## CuBS<sub>2</sub> (space group Pca2<sub>1</sub>, orthorhombic)
r²SCAN+rVV10 results
unit cell volume: 446.7 Å³
number of formula units Z: 8
volume per atom: 13.96 Å³